Calculated properties

When a substitutional rhodium impurity at the magnesium site (Rh_Mg) in glassy Al–Mg–O (28.6 at.% Al, 14.3 at.% Mg and 57.1 at.% O) (⟨…⟩ over sites) is calculated with hybrid DFT (HSE06) (remark: this method failed its lab check; a learned potential made the glass), the effective correlation energy U_eff at q = +1 is 1.79 eV and the effective correlation energy U_eff at q = 0 is 1.33 eV.
When a zinc interstitial (Zn_i) in glassy N-Si (42.9 at.% Si, balance N) (⟨…⟩ over sites) is calculated with hybrid DFT (HSE06) (remark: this method failed its lab check in oxides; a learned potential made the glass), the effective correlation energy U_eff at q = +1 is -0.14 eV.
When a substitutional tantalum impurity at the hafnium site (Ta_Hf) in glassy Al–Hf–O (25 at.% Al, 12.5 at.% Hf and 62.5 at.% O) (⟨…⟩ over sites) is calculated with hybrid DFT (HSE06) (remark: this method failed its lab check; a learned potential made the glass), the effective correlation energy U_eff at q = 0 is 0.63 eV.
When a substitutional germanium impurity at the lanthanum site (Ge_La) in glassy La–O (40 at.% La and 60 at.% O) (⟨…⟩ over sites) is calculated with hybrid DFT (HSE06) (remark: this method failed its lab check; a learned potential made the glass), the effective correlation energy U_eff at q = 0 is -1.98 eV.
When a substitutional nitrogen impurity at the oxygen site (N_O) in glassy Ga–O (40 at.% Ga and 60 at.% O) (⟨…⟩ over sites) is calculated with hybrid DFT (HSE06) (remark: this method failed its lab check; a learned potential made the glass), the effective correlation energy U_eff at q = 0 is 0.07 eV.
We ran hybrid DFT (HSE06) on holes trapped by the film itself in glassy Al–N (50 at.% Al and 50 at.% N) (⟨…⟩ over sites) (remark: this method failed its lab check in oxides; a learned potential made the glass) and found that its effective correlation energy U_eff at q = +1 is 0.08 eV.
When a substitutional vanadium impurity at the silicon site in glassy Si–N–O (40 at.% Si, 40 at.% N and 20 at.% O) (⟨…⟩ over sites) is calculated with hybrid DFT (HSE06) (remark: this method failed its lab check in oxides; a learned potential made the glass), the effective correlation energy U_eff at q = 0 is 1.59 eV and the effective correlation energy U_eff at q = -1 is 2.17 eV.
When Fe on Si's site in amorphous La2Si2O7 (mean over sites) is calculated with hybrid DFT (HSE06) (remark: this method failed its lab check; a learned potential made the glass), the effective correlation energy U_eff at q = -1 is 2.32 eV and the effective correlation energy U_eff at q = -2 is 1.40 eV.